DFT results

We ran r2SCAN+U shifted to the HSE06 gap on Li3MnV(PO4)2F2 in P-1 and found that its refractive index at long wavelengths is 1.68, its electronic permittivity is 2.81, its refractive index at 589 nm is 1.72, its birefringence at long wavelengths is 0.141, its birefringence at 589 nm is 0.214 and its Abbe number is 10.

We ran r2SCAN+rVV10 shifted to the HSE06 gap on UC10O2N2H10Cl4 in P-1 and found that its refractive index at long wavelengths is 1.83, its electronic permittivity is 3.36, its refractive index at 589 nm is 1.89, its birefringence at long wavelengths is 0.297, its birefringence at 589 nm is 0.347 and its Abbe number is 18.

We ran r2SCAN shifted to the HSE06 gap on trigonal Rb3U2NpO9 in P-3m1 and found that its refractive index at long wavelengths is 2.00, its electronic permittivity is 4.01, its refractive index at 589 nm is 2.05, its birefringence at long wavelengths is 0.019, its birefringence at 589 nm is 0.020 and its Abbe number is 31.

When monoclinic Cu3NiO(PO4)2 in P21/c is calculated with r2SCAN+U shifted to the HSE06 gap, the refractive index at long wavelengths is 1.88, the electronic permittivity is 3.53, the refractive index at 589 nm is 1.93, the birefringence at long wavelengths is 0.100, the birefringence at 589 nm is 0.120 and the Abbe number is 21.

We ran r2SCAN shifted to the HSE06 gap on tetragonal Ba2Ag2TeSF2 in P4mm and found that its refractive index at long wavelengths is 2.32, its electronic permittivity is 5.39, its refractive index at 589 nm is 2.50, its birefringence at long wavelengths is 0.034, its birefringence at 589 nm is 0.087 and its onset of direct absorption at 1 per μm is 2.30 eV.

We ran r2SCAN+rVV10 shifted to the HSE06 gap on rhombohedral cadmium sulfide in R3m and found that its refractive index at long wavelengths is 2.29, its electronic permittivity is 5.23, its refractive index at 589 nm is 2.49, its birefringence at long wavelengths is 0.005, its birefringence at 589 nm is 0.000 and its onset of direct absorption at 1 per μm is 2.22 eV. In experiments on CdS (P63mc), the electronic permittivity is 5.26 and the size of the birefringence is 0.03 (single crystal). In experiments on CdS (phase not stated), the refractive index is 2.5 (average index, visible).

When monoclinic Na3YPu2Te6 in C2/m is calculated with r2SCAN+rVV10 shifted to the HSE06 gap, the refractive index at long wavelengths is 2.53, the electronic permittivity is 6.38, the refractive index at 589 nm is 2.86, the birefringence at long wavelengths is 0.223, the birefringence at 589 nm is 0.466 and the onset of direct absorption at 1 per μm is 2.10 eV.

We ran r2SCAN+U+rVV10 shifted to the HSE06 gap on monoclinic FeSn2(BO3)2 in C2/m and found that its refractive index at long wavelengths is 2.17, its electronic permittivity is 4.70, its refractive index at 589 nm is 2.34, its birefringence at long wavelengths is 0.232, its birefringence at 589 nm is 0.460 and its onset of direct absorption at 1 per μm is 2.34 eV.

When trigonal KLiIBr in P3m1 is calculated with r2SCAN shifted to the HSE06 gap+SOC, the refractive index at long wavelengths is 1.69, the electronic permittivity is 2.85, the refractive index at 589 nm is 1.72, the birefringence at long wavelengths is 0.016, the birefringence at 589 nm is 0.020 and the Abbe number is 30.

We ran r2SCAN shifted to the HSE06 gap on CrBe2 in P63/mmc and found that its refractive index at long wavelengths is 4.52, its electronic permittivity is 20.5, its refractive index at 589 nm is 4.96, its birefringence at long wavelengths is 0.268, its birefringence at 589 nm is 1.654 and its onset of direct absorption at 1 per μm is 1.25 eV.

We ran r2SCAN shifted to the HSE06 gap on monoclinic Na3Sr2TcO6 in C2/m and found that its refractive index at long wavelengths is 2.02, its electronic permittivity is 4.07, its birefringence at long wavelengths is 0.173, its birefringence at 589 nm is 1.974 and its onset of direct absorption at 1 per μm is 1.93 eV.

When akatoreite (Mn9Al2Si8O24(OH)8) is calculated with r2SCAN+U shifted to the HSE06 gap, the refractive index at long wavelengths is 1.68, the electronic permittivity is 2.82, the refractive index at 589 nm is 1.69, the birefringence at long wavelengths is 0.016, the birefringence at 589 nm is 0.018 and the Abbe number is 60. Measurements on it find a refractive index of 1.72 (akatoreite, single crystal, at 589 nm, greatest principal value).